Computed values

We ran HSE06 hybrid DFT on Ba2MgO2I2 [I4/mmm] and found that its calculated smallest direct gap is 4.686 eV.
We ran r2SCAN meta-GGA on tetragonal LaMg8Ag4 [I4/mmm, tetragonal] and found that its permittivity at 633 nm (ε1) is -14 and its permittivity at 633 nm (ε2) is 16.
When C2H7N4O5PZn [P21/c] is calculated with r2SCAN+rVV10, the field gradient Vzz (Zn) is 3.75 ×10²¹ V/m², the field gradient's asymmetry (Zn) is 0.51, the quadrupole coupling size (Zn) is 11.1 MHz, the highest NQR line (Zn) is 3.18 MHz, the field gradient Vzz (P) is -2.97 ×10²¹ V/m² and the field gradient's asymmetry (P) is 0.99.
We ran r2SCAN meta-GGA on tetragonal La2Ir4CuP3 [P-4m2, tetragonal] and found that its plasma frequency is 3.01 eV, its rms Fermi velocity is 4.41 ×10⁵ m/s, its resistivity times mean free path is 24.7 ×10⁻¹⁶ Ω m², its lowest plasma frequency is 1.91 eV, its highest plasma frequency is 3.44 eV and its resistivity times mean free path along best axis is 19.0 ×10⁻¹⁶ Ω m².
When monoclinic Ba2InGaN [P21/m, monoclinic] is calculated with r2SCAN+rVV10, the absorption of a small sphere in water (400 to 700 nm) is 22 μm²/μm³ and the absorption of a small sphere in water (700 to 1350 nm) is 7.8 μm²/μm³.
We ran r2SCAN+rVV10 on hexagonal BaAgP [P63/mmc, hexagonal] (absolute temperature 600 K) and found that its lattice thermal conductivity (a) is 2.0 W/(m K), its lattice thermal conductivity (b) is 2.0 W/(m K) and its lattice thermal conductivity (c) is 2.0 W/(m K).
When trigonal Ga3AlP2Sb2 [P3m1, trigonal] is calculated with PBEsol+D3(BJ), the density of states within about 0.2 eV of the Fermi level is 0.033 states/eV per atom.
When Ca2YNbO6 [C2/m] is calculated with r2SCAN meta-GGA, the mean Bader charge (Ca) is 1.61 e, the mean Bader charge (Y) is 2.21 e, the mean Bader charge (Nb) is 2.88 e and the mean Bader charge (O) is -1.38 e.
We ran r2SCAN meta-GGA on monoclinic KAgF5 [C2/m, monoclinic] and found that its states at the Fermi level per eV per atom of its element (Ag 4d) is 0.21 and its states at the Fermi level per eV per atom of its element (F 2p) is 0.058.
We ran r2SCAN meta-GGA on rhombohedral SrCaF2 [R-3m, rhombohedral] (absolute temperature 300 K) (remark: metallic, and in good metals electrons carry most of the heat; the lattice part leaves out scattering by electrons, so may be too high) and found that its lattice thermal conductivity is 4.5 W/(m K), its isotopically pure lattice thermal conductivity is 4.5 W/(m K), its lattice thermal conductivity in 100 nm grains is 3.0 W/(m K), its lattice thermal diffusivity is 2.7 mm²/s, its isochoric heat capacity is 1.67 MJ/(m³ K) and its heat capacity weighted anharmonic linewidth percent of frequency is 2.1.
We ran r2SCAN-L on monoclinic Zr4Fe2Pd2Bi3Sb [C2, monoclinic] (remark: doubtful: it includes the strain energy of another functional's geometry) and found that its formation energy is -0.46 eV per atom.
When P63/mmc Zn(0001) on R-3m KSmS2(10-14) is calculated with r2SCAN+rVV10 with HSE06 band edges (remark: this method failed a lab check: a barrier's change between two metals on one substrate; 4f levels left out), the electron barrier is 0.790 eV and the hole barrier is 2.30 eV.
We ran r2SCAN meta-GGA on tetragonal MgPt7Ge2 [I4/mmm, tetragonal] and found that its quadrupole coupling size (Ge) is 5.34 MHz and its highest NQR line (Ge) is 0.889 MHz.
When hcp Tc [P63/mmc, hexagonal] is calculated with r2SCAN meta-GGA, the wavelength (dip in reflectance) is 400 nm and the reflectance (dip in reflectance) is 61 %.
When rhombohedral CaNiSc4O8 [R3m, rhombohedral] is calculated with r2SCAN+U, the nearest neighbours (Sc–O) is 2.02 Å, the nearest neighbours (Ni–O) is 2.08 Å and the nearest neighbours (Ca–O) is 2.17 Å.
When Ga0.4375In0.5625P/GaSb0.375P0.625, pseudomorphic on In0.0625Al0.9375P(001) is calculated with HSE06+SOC, the hole barrier from the first layer into the second is -0.862 eV, the calculated first layer's gap is 1.890 eV and the calculated second layer's gap is 0.996 eV.
When the (010) face of monoclinic Pb4SnSe4Te [Cm, monoclinic] (6.5-Å-thick slab) is calculated with r2SCAN meta-GGA, the surface energy is 0.43 J/m².
We ran r2SCAN+rVV10 on triclinic TeSe3O [P1, triclinic] (absolute temperature 300 K) and found that its cubic forces at classical thermal displacements percent of harmonic is 18, its four phonon percent of heat carrying phonons scattering is 14 and its tunnelling percent of conductivity is 26.
When FeB2 [Pnma] is calculated with r2SCAN meta-GGA, the highest phonon frequency is 947 cm-1, the mean phonon frequency is 502 cm-1, the Debye temperature of the mean phonon frequency is 964 K, the widest phonon gap is 128 cm-1, the zero point energy is 93.4 meV/atom and the isochoric specific heat at 298 K is 0.609 J/(g K).
We ran HSE06 hybrid DFT on HfCo6Ga5 [Cmmm] and found that its density of states within about 0.4 eV of the Fermi level is 0.351 states/eV per atom, its spin polarisation near the Fermi level is -29.48 % and its largest spin moment on one atom is 1.236 μB.
When rhombohedral Fe2(PO4)3 [R-3c, rhombohedral] is calculated with r2SCAN+U (remark: may be too low, without LO-TO splitting), the highest phonon frequency is 1062 cm-1.
When Mg8PtIn5 [I-4m2] is calculated with r2SCAN meta-GGA, the mean Bader charge (Mg) is 1.42 e, the mean Bader charge (Pt) is -3.92 e and the mean Bader charge (In) is -1.49 e.
When Ta3IrN [Cmcm] is calculated with r2SCAN meta-GGA, the nearest neighbours (Ta–N) is 2.14 Å and the nearest neighbours (Ta–Ir) is 2.70 Å.
We ran HSE06 hybrid DFT on cubic NiAlSb [F-43m, cubic] and found that its elastic constant C44 is 51.63 GPa, its Poisson's ratio (Hill average) is 0.322, its longitudinal speed of sound in a polycrystal is 5.143 km/s, its transverse speed of sound in a polycrystal is 2.637 km/s and its elastic Debye temperature is 341.3 K.